Calculated properties

1. PdRbCsH4 in Pmmm: SevenNet-l3i5 (machine-learned potential) cell volume per atom 24.0 Å³ per atom